Calculated properties

WPt₇ [I4/mmm]
functional: MACE-MPA-0 (machine-learned potential)
isotropic shear modulus μ (Hill approximation): 80.20 GPa
Hill-averaged Young's modulus: 218.9 GPa
elastic modulus C11: 357.2 GPa
elastic modulus C12: 221.8 GPa
elastic modulus C13: 226.6 GPa
elastic modulus C33: 358.1 GPa

Sr₄CuAuSb₂ [P4/mmm], on the lattice of Sr4CuAuBi2
functional: DFT-PBEsol
isotropic shear modulus μ (Hill approximation): 22.39 GPa
Hill-averaged Young's modulus: 55.26 GPa
elastic modulus C11: 63.34 GPa
elastic modulus C12: 26.48 GPa
elastic modulus C13: 14.53 GPa

PtPdFe3 [I4mm]
functional: MACE-MPA-0 (machine-learned potential)
isotropic shear modulus μ (Hill approximation): 54.91 GPa
Hill-averaged Young's modulus: 148.7 GPa
Voigt-Reuss-Hill Poisson ratio ν_VRH: 0.354
longitudinal sound velocity v_l (polycrystalline): 4.611 km s⁻¹
v_t (polycrystal): 2.192 km s⁻¹
θ_D from elastic constants: 307.3 K

CeLu2In3 [P4/mmm]
functional: PET-OMat-S (machine-learned potential)
isotropic shear modulus μ (Hill approximation): 21.51 GPa
Hill-averaged Young's modulus: 56.65 GPa
elastic modulus C11: 65.52 GPa
elastic modulus C12: 34.37 GPa
elastic modulus C13: 54.13 GPa
elastic modulus C33: 72.24 GPa

Ba₂GaVO₆ [Fm-3m]
functional: PET-MAD-S 1.6 (machine-learned potential)
isotropic shear modulus μ (Hill approximation): 104.5 GPa
Hill-averaged Young's modulus: 260.0 GPa
elastic modulus C11: 265.0 GPa
elastic modulus C12: 121.8 GPa
elastic modulus C44: 134.6 GPa
Voigt-Reuss-Hill Poisson ratio ν_VRH: 0.244

RbAuF₆ [R-3]
functional: SevenNet-0+D3(BJ) (machine-learned potential)
isotropic shear modulus μ (Hill approximation): 6.99 GPa
Hill-averaged Young's modulus: 18.53 GPa
elastic modulus C11: 32.16 GPa
elastic modulus C12: 15.94 GPa
elastic modulus C13: 8.07 GPa
elastic modulus C33: 31.66 GPa

GaAl5P4N2 [Cm]
functional: PET-OMAD-S+D3(BJ) (machine-learned potential)
isotropic shear modulus μ (Hill approximation): 51.90 GPa
Hill-averaged Young's modulus: 133.9 GPa
Voigt-Reuss-Hill Poisson ratio ν_VRH: 0.290
calculated Vickers hardness (empirical relation): 7.836 GPa
longitudinal sound velocity v_l (polycrystalline): 7.590 km s⁻¹
v_t (polycrystal): 4.125 km s⁻¹

SrPdCu₄ [F-43m]
functional: SevenNet-0 (machine-learned potential)
isotropic shear modulus μ (Hill approximation): 19.72 GPa
Hill-averaged Young's modulus: 55.41 GPa
elastic modulus C11: 120.8 GPa
elastic modulus C12: 85.55 GPa
elastic modulus C44: 21.24 GPa
Voigt-Reuss-Hill Poisson ratio ν_VRH: 0.405